Calculated properties

| crystal | space group | theory | remark | E_f [eV atom⁻¹] |
|---|---|---|---|---|
| Ba2Au4Ga3Si | P-4m2 | DFT (r2SCAN) | - | -0.58 |
| C3H11N11O3 | P-1 | r2SCAN+rVV10 | - | -0.05 |
| La4SbSe2S | Fmmm | DFT (r2SCAN) | - | -2.10 |
| HfZr2In | P4/mmm | DFT (r2SCAN) | - | -0.21 |
| BaAc2Pu3Te6 | C2/m | r2SCAN+rVV10 | - | -1.66 |
| TiV | Pm-3m | DFT (r2SCAN) | not the ground state; doubtful | 0.16 |
| NaMgSbS3 | P21/m | r2SCAN+rVV10 | - | -1.05 |
| ThScFe2C2 | P-4m2 | DFT (r2SCAN) | - | -0.27 |
| ZrRhCu2 | I-4m2 | DFT (r2SCAN) | - | -0.38 |
| GeSc2S4 | R3m | rVV10 | - | -1.54 |
| Rb3CrPu2Te6 | C2/m | r2SCAN+rVV10 | - | -1.20 |
| LaCoSi2 | Cmcm | hybrid DFT (HSE06) | doubtful | -0.72 |
| TiRh2Al3 | Pm | DFT (r2SCAN) | - | -0.70 |
| Hf3TiSe8 | C2/m | DFT (r2SCAN) | - | -1.34 |
| Ni4TiGeO8 | F-43m | r2SCAN+U | - | -1.85 |
| Cs2CaICl3 | Immm | r2SCAN+D3(BJ) | - | -2.38 |